Calculated properties

Calculations on Ge2Sb2S5 [Cm] with DFT-r2SCAN yield a cell volume V of 432.0 Å³, a number of formula units Z of 2 and a volume per atom of 24.00 Å³.